r2SCAN+U predicts that LiCe<sub>3</sub>(PO<sub>4</sub>)<sub>4</sub> (P1) has an average QTAIM atomic volume of Li of 3.7 Å³, an average QTAIM atomic volume of Ce of 15.5 Å³, an average QTAIM atomic volume of P of 2.8 Å³ and an average QTAIM atomic volume of O of 14.9 Å³.